DFT results

According to DFT-r2SCAN, a (10-10)-oriented surface of NiAs-type SnIr (No. 194) (Sn termination above 2 Ir) has a work function Φ of 4.5 eV. At the DFT-r2SCAN level, a (301)-oriented surface of vanadium sesquisulfide (No. 2) (V2S3 termination above V2S3) shows a work function Φ of 5.5 eV.